Computed values

Formula; Symmetry; System; Functional; Remark; Result
InAl3N4; Cm; (31-3) surface; r²SCAN; -; γ_surf 2.0 J m-2
chalcopyrite lithium gallium ditelluride; -; -; r2SCAN+D4; -; V/N 30 A^3/atom
Sr2ScInS5; Cmc21; -; r²SCAN; signs depend on the cell's orientation; "piezoelectric modulus e15 0.24 C/m2; piezoelectric modulus e24 0.22 C/m2; piezoelectric modulus e31 0.22 C/m2; piezoelectric modulus e32 0.41 C/m2; piezoelectric modulus e33 0.69 C/m2"
ZrPd3; Pm-3m; on the lattice of TiPd3; r²SCAN; -; electrical resistivity at 300 K 10 μΩ·cm